First-principles data

Within r2SCAN, dicalcium silicide in Fm-3m is found to have a unit cell volume of 367.1 Å³ and a number of atoms in the cell of 12.